RhMnTiGe (F-43m, no. 216) (ε_biax = +1.6% in the (001) plane, all other strains zero) was studied in DFT (PBEsol) (remark: doubtful: the gap is so narrow that the bands may be crossed or inverted), where its calculated smallest direct gap equals 0.097 eV.
Within r2SCAN+D3(BJ), Au2MgF12 (P-4m2, no. 115) (at 1.5 GPa) is found to have a calculated smallest direct gap of 1.705 eV.
InCdTlCl6 (P312, no. 149) (at the lattice parameters of TlHgInCl6) was studied in HSE06 hybrid DFT, where its calculated smallest direct gap equals 4.574 eV.
C6H5FN2 (P-1) (at 4.5 GPa) was studied in rVV10 (remark: doubtful: this method may have relaxed the cell to another structure than the given one), where its calculated smallest direct gap equals 3.078 eV.